compound  symmetry  case  method  remark  result
Er2Al  Pnma  -  r2SCAN meta-GGA  -  enthalpy of formation -0.4 eV atom⁻¹
InC4O2F2  P-1  -  HSE06 hybrid DFT  -  calculated minimum direct band gap 1.948 eV
FeRhIr3B3  Pmmm  -  r2SCAN meta-GGA  -  D(EF) 0.33 per eV per atom
R-3 La4Ti3O12(0001) on C2/c SnNb2O6(100)  -  -  r2SCAN+rVV10  -  work of separation 0.80 J/m²; shortest film–substrate distance 2.04 angstrom; dipole-induced potential shift at the interface -0.50 eV
LaPdCuAl5  Imm2  -  r2SCAN meta-GGA  -  rms Fermi velocity 0.66 ×10⁶ m/s; electron–phonon coupling-weighted log-average phonon energy ħω_log 17 meV; Allen–Dynes root-mean-square phonon frequency ω2 22 meV; Eliashberg function moment 2∫ω α²F(ω) dω 180 meV²; energy below which phonons contribute 50% of the EPC constant λ 17 meV; maximum phonon energy 52 meV
LaRh2NiB  P4/mmm  -  vdW-DF3-opt2  -  calculated E_gap 0.0 eV
Rh2Ag  P-3m1  -  r2SCAN meta-GGA  -  enthalpy of formation 0.2 eV atom⁻¹
Ruddlesden-Popper Sr3Mo2O7  -  bands: r2scan, kelvin: 600  r2SCAN+DMFT on the frontier bands at 600 K  -  instantaneous on-site magnetic moment along a single axis from dynamical mean-field theory applied to the frontier bands 1.55 Bohr magnetons
RbAgPtBr6  P312  -  r2SCAN+rVV10 shifted to the HSE06 gap  -  zero-frequency electronic refractive index 2.04; ion-clamped dielectric constant 4.14; refractive index n (λ = 589 nm) 2.30; double refraction at long wavelengths 0.087; Δn at 589 nm 0.272; direct absorption onset at α = 1 μm⁻¹ 2.19 eV
Ni3V2O8(010) surface  Cmce  terminated by a half-occupied layer of NiO2 over NiVO2  r2SCAN+U  -  Δz of surface O (positive away from the slab center) -0.40 angstrom; Δz of surface Ni (positive away from the slab center) -0.04 angstrom
Rh7Pt2  P-31m  -  r2SCAN meta-GGA  -  optical dielectric constant (real part, 633 nm) -35; absorptive part ε2 of the complex permittivity for 633 nm light 31
La4PtPSe2  P2/m  -  r2SCAN+rVV10  -  principal EFG component Vzz at the P site 0.93 ×10²¹ V/m²; electric field gradient asymmetry η at the phosphorus nucleus 0.42
Co2Ge3  C2/c  -  r2SCAN meta-GGA  -  G 66.7 GPa; Young's modulus 171 GPa; Poisson's ratio (μ) 0.28; theoretical density 7.61 g cm⁻³; bulk modulus B 126 GPa; universal elastic anisotropy (AU) 1.2
NbPt2  Immm  -  DFT (PBEsol)  -  enthalpy of formation -0.7 eV atom⁻¹
Ta2Si5C7  R3m  -  PET-OMat-S (machine-learned potential)  -  bulk modulus K 195 GPa
1L-BiOBr/1L-MoTe2  -  -  HSE06 with r2SCAN's spin-orbit shift  -  calculated bandgap of MoTe2 1.37 eV; calculated bandgap of BiOBr 3.08 eV
MgMn2S4  I41/amd  -  r2SCAN meta-GGA  -  enthalpy of formation -1.1 eV atom⁻¹
Li2Ga2GeS6  Fdd2  holes  r2SCAN with spin–orbit coupling  -  absolute Seebeck coefficient S(T = 300 K) at doping level N = 1e+18 cm⁻³ 541 μV/K; absolute Seebeck coefficient S(T = 300 K) at doping level N = 1e+19 cm⁻³ 346 μV/K; absolute Seebeck coefficient S(T = 300 K) at doping level N = 1e+20 cm⁻³ 173 μV/K; absolute Seebeck coefficient S(T = 300 K) at doping level N = 1e+21 cm⁻³ 80 μV/K
Cs2AgCuCl4  Fddd  -  r2SCAN+rVV10  -  mean Bader effective charge QB of Cs 0.87 e; mean Bader effective charge QB of Ag 0.48 e; mean Bader effective charge QB of Cu 0.61 e; mean Bader effective charge QB of Cl -0.71 e
Zr2CuSb  P2_1/m  -  r2SCAN meta-GGA  -  L* 72; CIELAB a* 1; yellowness (b*) 2; CIELAB chroma 2
Eu2AlTiO6  P21/c  -  r2SCAN meta-GGA  -  resistivity–mean free path product along the worst axis 219 ×10⁻¹⁶ Ω m²; spin polarization of the current 100 %
SbNS  P2_1/c  -  r2SCAN+rVV10  -  hull distance 90 meV/atom; cohesion energy 3.66 eV atom⁻¹; theoretical density 3.06 g cm⁻³; SOC-corrected formation energy -0.100 eV atom⁻¹
TiIrBi  F-43m  at 2 GPa  vdW-DF-C09  -  lowest optical phonon frequency at Γ (imaginary shown as negative) 170.1 cm^-1
Pt3AlB  R-3c  -  r2SCAN meta-GGA  -  G 56.0 GPa; Young's modulus 155 GPa; Poisson's ratio (μ) 0.38; theoretical density 15.2 g cm⁻³; bulk modulus B 216 GPa; universal elastic anisotropy (AU) 1.5
C6H3Cl2OTl  P2_1/c  H-site vacancy (V(H)), at (0.14, 0.68, 0.57) on a 4e lattice site  r2SCAN+rVV10 with HSE06 band edges  -  ZPL of the conduction-band-to-defect transition (initial charge state 0) 2.27 eV; relaxation energy for electron capture in charge state 0 0.85 eV; avg. phonon energy (e⁻ capture at q = 0) 82 meV; free-to-bound emission peak (radiative electron capture, initial q = 0) 1.42 eV; emission FWHM at room temperature for electron capture in charge state 0 0.65 eV
Cs2NaAgF6  Fm-3m  -  r2SCAN meta-GGA  -  hull distance 0.0 meV/atom; cohesion energy 3.43 eV atom⁻¹; theoretical density 4.90 g cm⁻³
3R-LiTiS2  -  -  r2SCAN meta-GGA  -  imaginary part of the dielectric constant due to interband transitions at 3 eV 6.6; imaginary part of the dielectric constant due to interband transitions at 5 eV 9.4
glassy Si0.53N0.26O0.08H0.13 (2.185 g/cc)  -  -  r2SCAN+rVV10  a learned potential made the glass  p -1.5 GPa
P-AuBr  -  at 300 kelvin  r2SCAN+rVV10  -  κL 0.82 W m⁻¹ K⁻¹; isotopically pure lattice thermal conductivity 0.82 W m⁻¹ K⁻¹; lattice thermal conductivity at a crystallite size of 100 nm 0.75 W m⁻¹ K⁻¹; lattice contribution to the thermal diffusivity 0.55 mm²/s; constant-volume volumetric heat capacity ρc_v 1.48 MJ/(m³ K); mode-heat-capacity-weighted average anharmonic linewidth as a percentage of frequency 5.2
MnFeRu2Al2  P4/mmm  -  r2SCAN meta-GGA  -  mean atomic volume 13 Å^3/atom
C22H15NOS  P-1  -  r2SCAN meta-GGA  -  electronic band gap at the r2SCAN level without SOC 2.08 eV
Li4Ba3Si2N6  C2/m  -  an estimate of Ce³⁺'s light (r2SCAN+U ΔSCF and a learned potential's force constants)  -  estimated Ce³⁺ Stokes shift 0.29 eV; estimated FWHM of each of the two Ce³⁺ emission bands at room temperature 222 meV